First-principles data

Compound & Method & Work of separation [J/m²] & Shortest distance across [Å] & Interface dipole [eV] \\
\hline
ZnGa2O4 (110) grown on LiCoO2 (10-14) & r2SCAN+rVV10 & 1.25 & 1.91 & 0.916 \\